r2SCAN+rVV10 gives Na2PrErSe4 in P2/m (remark: 4f levels left out) an energy above hull of 11 meV/atom and a density of 5.36 g/cm³.

r2SCAN with HSE06 band edges gives a substitutional K impurity at the Ba site in NiBaO2 in Cmcm (defect formation energy minimized over growth conditions) (remark: further charges may be stable) a formation energy with Fermi level at valence band top (charge -1) of 0.84 eV.

r2SCAN shifted to the HSE06 gap predicts that Cs3Y2N9H18 in R-3c has an onset of direct absorption at 1 per μm of 4.38 eV, a computed onset above band gap of 0.23 eV, an onset of direct absorption at 10 per μm of 5.53 eV, a direct absorption at 589 nm of 0.00 per μm and an efficiency of an ideal solar cell 0.5 μm thick by direct absorption of 0.0 %.

r2SCAN meta-GGA gives La2MgSnN in P4/mmm a quadrupole coupling size (N) of 2.41 MHz and a highest NQR line (N) of 1.81 MHz.

r2SCAN meta-GGA predicts that Cu2Mg2CaGe2 in R-3m has a formation energy of -0.37 eV per atom.

r2SCAN meta-GGA gives SnZnLa in P-6m2 a quadrupole coupling size (Zn) of 4.31 MHz, a highest NQR line (Zn) of 1.29 MHz, a field gradient Vzz (Sn) of -5.36 ×10²¹ V/m² and a field gradient's asymmetry (Sn) of 0.00.

r2SCAN meta-GGA gives ordered In0.5Al0.5Te in I4/mcm (initial structure: I4/mcm) a volume of 31.3 Å³ per atom.

r2SCAN meta-GGA predicts that Ca2YW2O8(AsO4) in I41/a has a vibrational free energy (50 K) of 72 meV/atom, a vibrational free energy (100 K) of 70 meV/atom, a vibrational free energy (200 K) of 61 meV/atom, a vibrational free energy (298 K) of 45 meV/atom, a vibrational free energy (600 K) of -41 meV/atom and a vibrational free energy (1000 K) of -209 meV/atom.

PBE0 predicts that Y15FeO32 in Cm has a density of 5.22 g/cm³ and an energy above competing phases of 51 meV/atom.

r2SCAN meta-GGA predicts that HfIrZnAl in F-43m has a mean electron effective mass of 0.87 electron masses.

HSE06 hybrid DFT gives a pair made of a substitutional C impurity at the O site and a substitutional S impurity at the O site in alpha-quartz SiO2 a binding energy (positive if they attract) (Fermi level at mid-gap) of 0.69 eV and a binding energy (positive if they attract) (between neutral defects) of 0.69 eV.

r2SCAN+D3(BJ) predicts that a neutral Ti-on-Pd antisite (site 3 of 3) in Ti2Pd3Te8Se2 in P3m1 (45-atom cell) has a mean outward shift of the defect site's first shell of neighbours of 0.042 Å and a largest shift of a host atom of 0.316 Å.